{"formula": "YCo3GeB", "sg": "P6/mmm, #191", "xc": "r²SCAN", "n(Ge 4p) per atom summed over filled states": 3.0, "centroid of the occupied Ge 4p PDOS (EF = 0) [eV]": -3.97, "n(B 2p) per atom summed over filled states": 2.7, "centroid of the occupied B 2p PDOS (EF = 0) [eV]": -4.00}
{"formula": "Ca5Co2Sc2O12", "sg": "C2, #5", "xc": "r2SCAN+U", "n(Co 3d) per atom summed over filled states": 6.9, "mean energy of the filled cobalt 3d states measured from the valence band edge [eV]": -3.42, "n(Sc 3d) per atom summed over filled states": 1.3, "mean energy of the filled scandium 3d states measured from the valence band edge [eV]": -2.34, "n(O 2p) per atom summed over filled states": 5.1, "mean energy of the filled oxygen 2p states measured from the valence band edge [eV]": -1.94}
{"formula": "TiTaFeIr", "sg": "F-43m, #216", "xc": "r²SCAN", "n(Ir 5d) per atom summed over filled states": 7.8, "centroid of the occupied Ir 5d PDOS (EF = 0) [eV]": -4.35}
{"formula": "Lu2Co3Ga9", "sg": "Cmcm, #63", "xc": "r²SCAN", "n(Ga 4s) per atom summed over filled states": 1.0, "centroid of the occupied Ga 4s PDOS (EF = 0) [eV]": -6.76, "n(Ga 4p) per atom summed over filled states": 2.2, "centroid of the occupied Ga 4p PDOS (EF = 0) [eV]": -3.89}
{"formula": "Y2FeNiSi4", "sg": "Amm2, #38", "xc": "r²SCAN", "n(Si 3p) per atom summed over filled states": 2.9, "centroid of the occupied Si 3p PDOS (EF = 0) [eV]": -3.70}
{"formula": "Au3GeBi2", "sg": "Imm2, #44", "xc": "r²SCAN", "n(Au 5d) per atom summed over filled states": 9.6, "centroid of the occupied Au 5d PDOS (EF = 0) [eV]": -4.86, "n(Ge 4s) per atom summed over filled states": 1.8, "centroid of the occupied Ge 4s PDOS (EF = 0) [eV]": -8.27, "n(Ge 4p) per atom summed over filled states": 2.7, "centroid of the occupied Ge 4p PDOS (EF = 0) [eV]": -3.85}
{"formula": "ordered Cs0.75Rb0.25O2", "sg": "I-42m, #121", "xc": "r2SCAN+rVV10", "n(Cs 5p) per atom summed over filled states": 5.9, "mean energy of the filled cesium 5p states measured from the valence band edge [eV]": -8.10, "n(Rb 4p) per atom summed over filled states": 6.0, "mean energy of the filled rubidium 4p states measured from the valence band edge [eV]": -11.11, "n(O 2p) per atom summed over filled states": 4.3, "mean energy of the filled oxygen 2p states measured from the valence band edge [eV]": -4.31}
{"formula": "Ba2Au2In", "sg": "P4/mbm, #127", "xc": "r²SCAN", "n(In 5p) per atom summed over filled states": 2.6, "centroid of the occupied In 5p PDOS (EF = 0) [eV]": -1.40}
{"formula": "Sr2PdCu3As4", "sg": "P-4m2, #115", "xc": "r²SCAN", "n(Pd 4d) per atom summed over filled states": 9.4, "centroid of the occupied Pd 4d PDOS (EF = 0) [eV]": -3.16, "n(Cu 3d) per atom summed over filled states": 9.7, "centroid of the occupied Cu 3d PDOS (EF = 0) [eV]": -3.29, "n(As 4s) per atom summed over filled states": 1.8, "centroid of the occupied As 4s PDOS (EF = 0) [eV]": -11.23}
{"formula": "Y8Ge5Te", "sg": "I-4", "xc": "r²SCAN", "n(Te 5s) per atom summed over filled states": 1.6, "centroid of the occupied Te 5s PDOS (EF = 0) [eV]": -12.85, "n(Te 5p) per atom summed over filled states": 4.4, "centroid of the occupied Te 5p PDOS (EF = 0) [eV]": -4.62}
{"formula": "Y3Pt5", "sg": "Cmcm, #63", "xc": "r²SCAN", "n(Y 4d) per atom summed over filled states": 2.0, "centroid of the occupied Y 4d PDOS (EF = 0) [eV]": -3.10, "n(Pt 5d) per atom summed over filled states": 9.0, "centroid of the occupied Pt 5d PDOS (EF = 0) [eV]": -3.24}
{"formula": "Nb12Bi3Sb", "sg": "Pmmm, #47", "xc": "r²SCAN", "n(Nb 4d) per atom summed over filled states": 4.4, "centroid of the occupied Nb 4d PDOS (EF = 0) [eV]": -1.89, "n(Bi 6s) per atom summed over filled states": 1.4, "centroid of the occupied Bi 6s PDOS (EF = 0) [eV]": -12.16, "n(Bi 6p) per atom summed over filled states": 3.3, "centroid of the occupied Bi 6p PDOS (EF = 0) [eV]": -4.16}
{"formula": "SrPd4In2Ga", "sg": "R-3m", "xc": "r²SCAN", "n(Pd 4d) per atom summed over filled states": 9.4, "centroid of the occupied Pd 4d PDOS (EF = 0) [eV]": -3.16, "n(In 5s) per atom summed over filled states": 1.2, "centroid of the occupied In 5s PDOS (EF = 0) [eV]": -5.97, "n(In 5p) per atom summed over filled states": 2.2, "centroid of the occupied In 5p PDOS (EF = 0) [eV]": -2.84}
{"formula": "ZrWB2", "sg": "Amm2, #38", "xc": "r²SCAN", "n(Zr 4d) per atom summed over filled states": 3.0, "centroid of the occupied Zr 4d PDOS (EF = 0) [eV]": -3.24, "n(W 5d) per atom summed over filled states": 4.9, "centroid of the occupied W 5d PDOS (EF = 0) [eV]": -3.24, "n(B 2p) per atom summed over filled states": 2.5, "centroid of the occupied B 2p PDOS (EF = 0) [eV]": -4.76}
{"formula": "TaW2MnB4", "sg": "Pmm2, #25", "xc": "r²SCAN", "n(Ta 5d) per atom summed over filled states": 4.0, "centroid of the occupied Ta 5d PDOS (EF = 0) [eV]": -4.01, "n(W 5d) per atom summed over filled states": 4.9, "centroid of the occupied W 5d PDOS (EF = 0) [eV]": -4.00, "n(Mn 3d) per atom summed over filled states": 5.7, "centroid of the occupied Mn 3d PDOS (EF = 0) [eV]": -2.96}
{"formula": "Pu2Cl3F2", "sg": "C2/m", "xc": "r2SCAN+U", "n(F 2p) per atom summed over filled states": 5.5, "mean energy of the filled fluorine 2p states measured from the valence band edge [eV]": -7.39}
{"formula": "hörnesite (Mg3(AsO4)2·8H2O)", "xc": "r2SCAN+rVV10", "n(O 2p) per atom summed over filled states": 5.1, "mean energy of the filled oxygen 2p states measured from the valence band edge [eV]": -2.74}
{"formula": "LaSeF", "sg": "P63/mmc", "xc": "r2SCAN+rVV10", "n(La 5d) per atom summed over filled states": 1.4, "mean energy of the filled lanthanum 5d states measured from the valence band edge [eV]": -2.80, "n(La 4f) per atom summed over filled states": 0.2, "mean energy of the filled lanthanum 4f states measured from the valence band edge [eV]": -1.79, "n(Se 4p) per atom summed over filled states": 4.6, "mean energy of the filled selenium 4p states measured from the valence band edge [eV]": -1.16}
{"formula": "Ni2RhZnN", "sg": "P4/mmm", "xc": "r²SCAN", "n(Ni 3d) per atom summed over filled states": 8.8, "centroid of the occupied Ni 3d PDOS (EF = 0) [eV]": -1.97, "n(Rh 4d) per atom summed over filled states": 8.3, "centroid of the occupied Rh 4d PDOS (EF = 0) [eV]": -2.88, "n(Zn 3d) per atom summed over filled states": 10, "centroid of the occupied Zn 3d PDOS (EF = 0) [eV]": -7.38}
{"formula": "AcCuPuO6", "sg": "C2, #5", "xc": "r2SCAN+U", "n(Pu 6d) per atom summed over filled states": 1.6, "mean energy of the filled plutonium 6d states measured from the valence band edge [eV]": -3.75, "n(Pu 5f) per atom summed over filled states": 4.7, "mean energy of the filled plutonium 5f states measured from the valence band edge [eV]": -1.99, "n(O 2p) per atom summed over filled states": 4.6, "mean energy of the filled oxygen 2p states measured from the valence band edge [eV]": -2.44}
{"formula": "GdMn3V4O12", "sg": "R-3, #148", "xc": "r2SCAN+U", "n(Gd 5d) per atom summed over filled states": 1.2, "mean energy of the filled gadolinium 5d states measured from the valence band edge [eV]": -4.89, "n(Gd 4f) per atom summed over filled states": 7.1, "mean energy of the filled gadolinium 4f states measured from the valence band edge [eV]": -5.19, "n(Mn 3d) per atom summed over filled states": 5.0, "mean energy of the filled manganese 3d states measured from the valence band edge [eV]": -4.78}
{"formula": "Bi2O3 (bismuth trioxide)", "sg": "P4_2/nmc, #137", "xc": "r²SCAN", "n(Bi 6s) per atom summed over filled states": 1.7, "mean energy of the filled bismuth 6s states measured from the valence band edge [eV]": -8.12, "n(Bi 6p) per atom summed over filled states": 1.4, "mean energy of the filled bismuth 6p states measured from the valence band edge [eV]": -3.34, "n(O 2p) per atom summed over filled states": 5.0, "mean energy of the filled oxygen 2p states measured from the valence band edge [eV]": -2.28}
{"formula": "KAlGeO4", "sg": "P63", "xc": "r²SCAN", "n(K 3p) per atom summed over filled states": 6.0, "mean energy of the filled potassium 3p states measured from the valence band edge [eV]": -11.20, "n(Al 3p) per atom summed over filled states": 0.7, "mean energy of the filled aluminum 3p states measured from the valence band edge [eV]": -2.98, "n(Ge 4s) per atom summed over filled states": 0.5, "mean energy of the filled germanium 4s states measured from the valence band edge [eV]": -7.04}
{"formula": "Sc2HBr3", "sg": "C2/m, #12", "xc": "r2SCAN+rVV10", "n(Sc 3d) per atom summed over filled states": 1.8, "centroid of the occupied Sc 3d PDOS (EF = 0) [eV]": -3.33, "n(H 1s) per atom summed over filled states": 1.3, "centroid of the occupied H 1s PDOS (EF = 0) [eV]": -6.48, "n(Br 4p) per atom summed over filled states": 5.4, "centroid of the occupied Br 4p PDOS (EF = 0) [eV]": -5.27}
{"formula": "KMo2P3O14", "sg": "P21", "xc": "r²SCAN", "n(O 2p) per atom summed over filled states": 4.9, "mean energy of the filled oxygen 2p states measured from the valence band edge [eV]": -2.75}
{"formula": "La2Cu5Ga3", "sg": "Ibam", "xc": "r²SCAN", "n(Ga 4s) per atom summed over filled states": 1.3, "centroid of the occupied Ga 4s PDOS (EF = 0) [eV]": -6.42, "n(Ga 4p) per atom summed over filled states": 2.5, "centroid of the occupied Ga 4p PDOS (EF = 0) [eV]": -2.41}
{"formula": "NaSrAcCl6", "sg": "P42nm", "xc": "r2SCAN+rVV10", "n(Ac 6d) per atom summed over filled states": 1.5, "n(Ac 5f) per atom summed over filled states": 0.5, "mean energy of the filled actinium 5f states measured from the valence band edge [eV]": -0.89, "n(Cl 3p) per atom summed over filled states": 5.6, "mean energy of the filled chlorine 3p states measured from the valence band edge [eV]": -0.95}
{"formula": "C8H5F2N3S", "sg": "P2_1/c, #14", "xc": "r2SCAN+rVV10", "n(S 3p) per atom summed over filled states": 3.9, "mean energy of the filled sulfur 3p states measured from the valence band edge [eV]": -3.75, "n(F 2p) per atom summed over filled states": 5.3, "mean energy of the filled fluorine 2p states measured from the valence band edge [eV]": -6.49}
{"formula": "Fe5GaAl2", "sg": "I4/mmm, #139", "xc": "r²SCAN", "n(Al 3p) per atom summed over filled states": 2.6, "centroid of the occupied Al 3p PDOS (EF = 0) [eV]": -4.08}
{"formula": "Sc3Rh2Ga", "sg": "P4/mmm, #123", "xc": "r²SCAN", "n(Sc 3d) per atom summed over filled states": 1.8, "centroid of the occupied Sc 3d PDOS (EF = 0) [eV]": -2.46, "n(Rh 4d) per atom summed over filled states": 8.4, "centroid of the occupied Rh 4d PDOS (EF = 0) [eV]": -2.93, "n(Ga 4s) per atom summed over filled states": 1.2, "centroid of the occupied Ga 4s PDOS (EF = 0) [eV]": -6.66}
{"formula": "C11H11N3O3", "sg": "P2_1, #4", "xc": "r2SCAN+rVV10", "n(N 2p) per atom summed over filled states": 3.2, "mean energy of the filled nitrogen 2p states measured from the valence band edge [eV]": -6.11}
{"formula": "C10H10N8Ni", "sg": "P-1, #2", "xc": "r2SCAN+rVV10", "n(H 1s) per atom summed over filled states": 0.7, "mean energy of the filled hydrogen 1s states measured from the valence band edge [eV]": -6.84}